| compound | symmetry | system | theory | remark | magnetocrystalline anisotropy energy (MAE, easy axis positive) [meV per atom] | MCA energy density (+ easy axis, − easy plane) [MJ/m³] |
|---|---|---|---|---|---|---|
| tetragonal FeCu2Ga | #123 | same cell size and shape as FeNi2Ga | DFT (PBEsol) | doubtful | -0.046 | -0.646 |